DFT-r2SCAN run on tetragonal La2NiIn (space group P4/mmm) finished: wavelength (dip in reflectance) = 390 nm, reflectance (dip in reflectance) = 46 %